DFT results

Formula	Space group	Functional	Result	lab value
tetragonal Li2Mn2As2H	I4/mmm	r2SCAN meta-GGA	E above hull 62 meV per atom; atomization energy per atom 3.08 eV/atom; total DOS at the Fermi energy 0.26 per eV per atom; bare linear specific-heat coefficient γ_b 4.27 mJ/(mol K²); ρ 4.48 g/cc	-
orthorhombic LaMg5	Cmmm	r2SCAN meta-GGA	E above hull 81 meV per atom; atomization energy per atom 2.12 eV/atom; total DOS at the Fermi energy 0.62 per eV per atom; bare linear specific-heat coefficient γ_b 8.70 mJ/(mol K²); ρ 2.79 g/cc	-
TiPd5Al2	I4/mmm	r2SCAN meta-GGA	E above hull 5 meV per atom; atomization energy per atom 4.83 eV/atom; total DOS at the Fermi energy 0.35 per eV per atom; bare linear specific-heat coefficient γ_b 6.56 mJ/(mol K²); ρ 9.10 g/cc	-
tetragonal SrCo4Zn8	I4/mmm	r2SCAN meta-GGA	E above hull 79 meV per atom; atomization energy per atom 2.58 eV/atom; total DOS at the Fermi energy 0.32 per eV per atom; bare linear specific-heat coefficient γ_b 9.9 mJ/(mol K²); ρ 7.43 g/cc	-
Ni12SiB5	Immm	r2SCAN meta-GGA	E above hull 31 meV per atom; atomization energy per atom 5.38 eV/atom; total DOS at the Fermi energy 0.50 per eV per atom; bare linear specific-heat coefficient γ_b 21.2 mJ/(mol K²); ρ 8.04 g/cc	-
tetragonal Pt2Ga2Bi	I4/mmm	r2SCAN meta-GGA	E above hull 114 meV per atom; atomization energy per atom 4.32 eV/atom; total DOS at the Fermi energy 0.41 per eV per atom; bare linear specific-heat coefficient γ_b 4.85 mJ/(mol K²); ρ 13.16 g/cc; DFT+SOC formation energy -0.399 eV/atom	-
orthorhombic ScZrCu	Fmmm	r2SCAN meta-GGA	E above hull 42 meV per atom; atomization energy per atom 4.68 eV/atom; total DOS at the Fermi energy 0.47 per eV per atom; bare linear specific-heat coefficient γ_b 3.30 mJ/(mol K²); ρ 5.78 g/cc	-
orthorhombic CaNi2Al3	Cmcm	r2SCAN meta-GGA	E above hull 18 meV per atom; atomization energy per atom 4.24 eV/atom; total DOS at the Fermi energy 0.43 per eV per atom; bare linear specific-heat coefficient γ_b 6.06 mJ/(mol K²); ρ 4.00 g/cc	-
tetragonal Sn4SbAs2	I-42m	r²SCAN+rVV10	E above hull 65 meV per atom; atomization energy per atom 3.25 eV/atom; total DOS at the Fermi energy 0.33 per eV per atom; bare linear specific-heat coefficient γ_b 5.39 mJ/(mol K²); ρ 5.95 g/cc; DFT+SOC formation energy 0.004 eV/atom	-
tetragonal YPd2Sb2	P4/nmm	r2SCAN meta-GGA	E above hull 153 meV per atom; atomization energy per atom 4.25 eV/atom; total DOS at the Fermi energy 0.56 per eV per atom; bare linear specific-heat coefficient γ_b 6.60 mJ/(mol K²); ρ 8.21 g/cc; DFT+SOC formation energy -0.760 eV/atom	-
monoclinic Ti2Nb4C3S3	C2/c	r2SCAN meta-GGA	E above hull 0.0 meV per atom; atomization energy per atom 6.70 eV/atom; total DOS at the Fermi energy 0.30 per eV per atom; bare linear specific-heat coefficient γ_b 8.6 mJ/(mol K²); ρ 6.20 g/cc	-
tetragonal CaPdAl3	I4mm	r2SCAN meta-GGA	E above hull 64 meV per atom; atomization energy per atom 3.97 eV/atom; total DOS at the Fermi energy 0.39 per eV per atom; bare linear specific-heat coefficient γ_b 4.60 mJ/(mol K²); ρ 3.84 g/cc	-
orthorhombic BaPtIn2	Cmcm	r2SCAN meta-GGA	E above hull 0.0 meV per atom; atomization energy per atom 3.91 eV/atom; total DOS at the Fermi energy 0.41 per eV per atom; bare linear specific-heat coefficient γ_b 3.84 mJ/(mol K²); ρ 8.62 g/cc; DFT+SOC formation energy -0.764 eV/atom	-
orthorhombic MnFeB	Pnma	r2SCAN meta-GGA	E above hull 43 meV per atom; atomization energy per atom 4.96 eV/atom; total DOS at the Fermi energy 0.37 per eV per atom; bare linear specific-heat coefficient γ_b 2.61 mJ/(mol K²); ρ 7.07 g/cc	-
Y3MgRh2	Ibam	r2SCAN meta-GGA	E above hull 88 meV per atom; atomization energy per atom 4.74 eV/atom; total DOS at the Fermi energy 0.46 per eV per atom; bare linear specific-heat coefficient γ_b 6.42 mJ/(mol K²); ρ 5.48 g/cc	-
HfNb2C3	Immm	r2SCAN meta-GGA	E above hull 3 meV per atom; atomization energy per atom 7.81 eV/atom; total DOS at the Fermi energy 0.29 per eV per atom; bare linear specific-heat coefficient γ_b 4.08 mJ/(mol K²); ρ 9.54 g/cc; DFT+SOC formation energy -0.797 eV/atom	-
monoclinic La2Rh2Al	C2/c	r2SCAN meta-GGA	E above hull 2 meV per atom; atomization energy per atom 5.31 eV/atom; total DOS at the Fermi energy 0.43 per eV per atom; bare linear specific-heat coefficient γ_b 5.10 mJ/(mol K²); ρ 7.62 g/cc	-
tetragonal Ru2GaGe	P4/mmm	r2SCAN meta-GGA	E above hull 3 meV per atom; atomization energy per atom 5.13 eV/atom; total DOS at the Fermi energy 0.51 per eV per atom; bare linear specific-heat coefficient γ_b 4.80 mJ/(mol K²); ρ 10.58 g/cc	-
tetragonal CrRh3Pt12	P4/mmm	r2SCAN meta-GGA	E above hull 11 meV per atom; atomization energy per atom 5.60 eV/atom; total DOS at the Fermi energy 1.33 per eV per atom; bare linear specific-heat coefficient γ_b 50.1 mJ/(mol K²); ρ 18.8 g/cc; cohesive energy with SOC 5.16 eV/atom	-
cubic LaYNi4	F-43m	r2SCAN meta-GGA	E above hull 30 meV per atom; atomization energy per atom 4.74 eV/atom; total DOS at the Fermi energy 0.42 per eV per atom; bare linear specific-heat coefficient γ_b 5.88 mJ/(mol K²); ρ 8.17 g/cc	-
hexagonal Sr2Pd3Ag	P63/mmc	r2SCAN meta-GGA	E above hull 20 meV per atom; atomization energy per atom 3.67 eV/atom; total DOS at the Fermi energy 0.36 per eV per atom; bare linear specific-heat coefficient γ_b 5.16 mJ/(mol K²); ρ 7.91 g/cc	-
monoclinic Mn2FeO4	C2/m	r²SCAN+U	E above hull 37 meV per atom; total DOS at the Fermi energy 0.30 per eV per atom; bare linear specific-heat coefficient γ_b 4.97 mJ/(mol K²); ρ 4.95 g/cc	-
Co2Ir3Pt2	Cmmm	r2SCAN meta-GGA	E above hull 81 meV per atom; atomization energy per atom 6.02 eV/atom; total DOS at the Fermi energy 0.91 per eV per atom; bare linear specific-heat coefficient γ_b 15.05 mJ/(mol K²); ρ 18.54 g/cc; DFT+SOC formation energy 0.004 eV/atom	-
PdCuAu	I4mm	r2SCAN meta-GGA	E above hull 20 meV per atom; atomization energy per atom 3.92 eV/atom; total DOS at the Fermi energy 0.29 per eV per atom; bare linear specific-heat coefficient γ_b 2.04 mJ/(mol K²); ρ 13.9 g/cc; DFT+SOC formation energy -0.124 eV/atom	-
tetragonal MgPd4Ag4	I4/mmm	r2SCAN meta-GGA	E above hull 55 meV per atom; atomization energy per atom 3.48 eV/atom; total DOS at the Fermi energy 0.30 per eV per atom; bare linear specific-heat coefficient γ_b 6.39 mJ/(mol K²); ρ 10.15 g/cc	-
Ag3PtI2Cl6	C2/m	r²SCAN+rVV10	E above hull 42 meV per atom; atomization energy per atom 2.75 eV/atom; total DOS at the Fermi energy 0.57 per eV per atom; bare linear specific-heat coefficient γ_b 16.1 mJ/(mol K²); ρ 5.46 g/cc; DFT+SOC formation energy -0.552 eV/atom	-
VIrSi	Pnma	r2SCAN meta-GGA	E above hull 0.0 meV per atom; atomization energy per atom 6.29 eV/atom; total DOS at the Fermi energy 0.07 per eV per atom; bare linear specific-heat coefficient γ_b 0.48 mJ/(mol K²); ρ 10.69 g/cc; DFT+SOC formation energy -0.790 eV/atom	-
orthorhombic nickel antimonide sulfide (NiSbS)	Pmn21	r2SCAN meta-GGA	E above hull 7 meV per atom; atomization energy per atom 3.73 eV/atom; total DOS at the Fermi energy 0.44 per eV per atom; bare linear specific-heat coefficient γ_b 3.09 mJ/(mol K²); ρ 6.50 g/cc; DFT+SOC formation energy -0.340 eV/atom	NiSbS (ullmannite, P213): density 6.65 g/cm³
triclinic SrGa	P-1	r2SCAN meta-GGA	E above hull 35 meV per atom; atomization energy per atom 2.78 eV/atom; total DOS at the Fermi energy 0.55 per eV per atom; bare linear specific-heat coefficient γ_b 2.60 mJ/(mol K²); ρ 4.44 g/cc	-
tetragonal La4RhAg3	P4/mmm	r2SCAN meta-GGA	E above hull 46 meV per atom; atomization energy per atom 4.09 eV/atom; total DOS at the Fermi energy 0.86 per eV per atom; bare linear specific-heat coefficient γ_b 16.24 mJ/(mol K²); ρ 7.72 g/cc	-
Sn2SbSe	P4/mmm	r²SCAN+rVV10	E above hull 46 meV per atom; atomization energy per atom 3.31 eV/atom; total DOS at the Fermi energy 0.40 per eV per atom; bare linear specific-heat coefficient γ_b 3.76 mJ/(mol K²); ρ 6.61 g/cc; DFT+SOC formation energy -0.194 eV/atom	-
orthorhombic ScMoNi6	Pmm2	r2SCAN meta-GGA	E above hull 24 meV per atom; atomization energy per atom 4.90 eV/atom; total DOS at the Fermi energy 0.73 per eV per atom; bare linear specific-heat coefficient γ_b 13.76 mJ/(mol K²); ρ 8.56 g/cc	-